{"compound": "Ag2 Br1 Cl1", "space_group": "Fmm2, no. 42", "method": "DFT-PBEsol", "unit cell volume [Å³]": 958.9, "number of formula units Z": 8, "volume per atom [Å³]": 29.97}
{"compound": "C2 Ge1 In4", "space_group": "R3m, no. 160", "method": "DFT (LDA)", "volume of the conventional unit cell (hexagonal axes, Z = 3) [Å³]": 410.7}
{"compound": "Ag1 Al1 S2", "space_group": "P4₂/m, no. 84", "method": "DFT-PBEsol", "unit cell volume [Å³]": 209.3, "number of atoms in the cell": 8, "volume per atom [Å³]": 26.16}
{"compound": "Pd4 Sc5 Si6", "space_group": "Immm, no. 71", "method": "DFT-r2SCAN", "cell volume (30 atoms) [Å³]": 498.0}
{"compound": "Cd3 S3 Se2 Zn2", "space_group": "Cm, no. 8", "method": "PET-OMAD-S (machine-learned potential)", "unit cell volume [Å³]": 472.0, "number of formula units Z": 2, "volume per atom [Å³]": 23.60}
{"compound": "GeSi3C3Sn", "space_group": "P3m1", "method": "DFT-PBE", "unit cell volume [Å³]": 114.7, "number of atoms in the cell": 8}
{"compound": "Gd2CuO4", "space_group": "P21/c", "method": "DFT-r2SCAN", "cell volume [Å³]": 180.9, "number of formula units Z": 2}
{"compound": "Nb1 Pb1 Sn2 Ti2 Zr3", "space_group": "Amm2, no. 38", "method": "DFT-HSE06", "unit cell volume (18 atoms) [Å³]": 378.0}
{"compound": "Ni2MoO5", "space_group": "P-1", "method": "r2SCAN+U", "unit cell volume [Å³]": 167.5, "number of formula units Z": 2, "volume per atom [Å³]": 10.47}
{"compound": "FeAu5", "space_group": "C2/m", "method": "DFT-PBEsol", "volume of the conventional unit cell (Z = 2) [Å³]": 194.8}
{"compound": "Au3 C6 Co1 K1 N6", "space_group": "P312, no. 149", "method": "DFT-r2SCAN", "volume of the conventional unit cell (17 atoms) [Å³]": 311.8}
{"compound": "Bi1 Sb1 Sc2", "space_group": "R-3m, no. 166", "method": "DFT-r2SCAN", "unit cell volume (hexagonal axes) [Å³]": 315.2, "number of formula units Z": 3}
{"compound": "Ba1 Mg1 Se1 Te1", "space_group": "Pm, no. 6", "method": "PBEsol+D3(BJ)", "cell volume [Å³]": 227.9, "number of atoms in the cell": 8}
{"compound": "Ir3 Si2", "space_group": "Pnma, no. 62", "method": "DFT-r2SCAN", "cell volume V [Å³]": 294.4, "number of atoms in the cell": 20}
{"compound": "defect chalcopyrite ZnGa₂Te₄", "space_group": "I-4, no. 82", "method": "DFT-r2SCAN", "unit cell volume [Å³]": 430.9, "number of formula units Z": 2}
{"compound": "beta-PdH", "method": "r2SCAN+rVV10", "unit cell volume [Å³]": 68.16, "number of formula units Z": 4}